Simulation summary

r2SCAN+rVV10 run on K2AcNpSe4 in #10 finished: energy offset ΔE to the next same-spin valence band = 0.24 eV
PBEsol+DMFT run on Cs4CrSiBr12 in #166 finished: largest long-lived d-shell local moment in the paramagnetic state = 3.148 μ_B, max. d-shell μ_inst = 3.374 μ_B
DFT-r2SCAN run on Hf5ZnB8 in Pmma finished: magnetic moment = 0.0 μ_B/atom
PET-MAD-S 1.6 (machine-learned potential) run on CaZn2O3 in #186 finished: softest optical mode frequency at q = 0 (negative if unstable) = 19.36 cm⁻¹, Tr(κ_L)/3 at 300 K = 10.08 W/m·K, 300 K lattice thermal conductivity (LTC) transverse to the c axis = 11.50 W/m·K, lattice contribution to the c-axis thermal conductivity at 300 K = 7.236 W/m·K, κ_l,avg (300 K, no isotope scattering) = 10.37 W/m·K